Simulation summary

## Mg3PtPd2 [P4/mmm]
DFT (r2SCAN) results
cell volume: 93.46 Å³
number of atoms in the cell: 6
volume per atom: 15.58 Å³

## triclinic Mn3ScO6 [P1, no. 1]
DFT (r2SCAN) results
unit cell volume: 104.2 Å³
number of formula units Z: 1

## tetragonal MgGeAs2 [I-42d, no. 122]
optB86b-vdW results
unit-cell volume (Z = 4): 399.4 Å³

## orthorhombic SrSn4 [Cmcm, no. 63]
DFT (PBEsol) results
remark: doubtful: it relaxed to a cell whose proportions differ from the given one's by over 8%
unit-cell volume (20 atoms): 556.7 Å³